Calculated properties

* TlCu3O2 [P2]: DFT (PBEsol) unit cell volume 188.1 Å³, number of atoms in the cell 12
* Nb<sub>3</sub>CrC<sub>2</sub> [Cm, monoclinic]: DFT (PBEsol) unit cell volume (Z = 2) 153.7 Å³, volume per atom 12.81 Å³
* Pt<sub>8</sub>Si<sub>3</sub>S [P4/nmm, tetragonal]: r2SCAN meta-GGA unit cell volume 404.6 Å³, number of formula units Z 2
* Sr<sub>2</sub>Sn [Fm-3m, cubic]: DFT-LDA unit cell volume 476.4 Å³, number of formula units Z 4, volume per atom 39.70 Å³
* La<sub>2</sub>MgSiO<sub>6</sub> [R-3, rhombohedral]: r2SCAN meta-GGA unit cell volume (hexagonal axes, 30 atoms) 331.8 Å³
* Ga<sub>7</sub>As<sub>6</sub>P [I-4m2, tetragonal]: PET-MAD-S 1.6+D3(BJ) (machine-learned potential) unit cell volume 617.9 Å³, number of formula units Z 2
* V<sub>2</sub>Mo<sub>3</sub>Ru [I4<sub>1</sub>/amd, tetragonal]: r2SCAN meta-GGA unit cell volume (Z = 4) 347.0 Å³
* Y<sub>3</sub>AlN [Pm-3m, cubic]: r2SCAN+rVV10 unit cell volume (5 atoms) 107.7 Å³
* TiN [F-43m, cubic]: DFT-LDA unit cell volume (8 atoms) 92.18 Å³
* HfScZnAl3 [R3m]: DFT (PBEsol) unit cell volume (hexagonal axes, 18 atoms) 304.7 Å³
* Li4CaCdSn2 [R-3m]: SevenNet-0 (machine-learned potential) unit cell volume (hexagonal axes) 493.1 Å³, number of formula units Z 3
* Pb<sub>2</sub>ZrTiO<sub>6</sub> [Pmm2, orthorhombic]: DFT (PBE) unit cell volume (10 atoms) 143.0 Å³, volume per atom 14.30 Å³